Computed values

KBaSeCl (space group P4/mmm)
functional: r²SCAN
volume of the conventional unit cell: 137.9 Å³
number of formula units Z: 1